Computed values

- cubic ZrAg₃NaSe₄ [P4̄3m, cubic], under biaxial strain of +2% in the (111) plane, other dimensions fixed: r²SCAN mean nearest-neighbour distance 2.656 angstrom, minimum distance from Se to its nearest neighbors 2.562 angstrom, longest Se–neighbour distance in the first coordination sphere 2.981 angstrom